Crystal, Space group, Theory, Result
Rb2LiRhF6, No. 225, MS1, unit cell volume 573.4 Å³; number of atoms in the cell 40; volume per atom 14.33 Å³
Sc3Ru4In, No. 229, revTPSS, cell volume (16 atoms) 256.3 Å³
ZrZnPbAl, No. 47, PET-OMat-S (machine-learned potential), cell volume V 80.17 Å³; number of formula units Z 1
Ca2AuSb, No. 225, DFT-PBEsol, cell volume V 403.9 Å³; number of atoms in the cell 16; volume per atom 25.24 Å³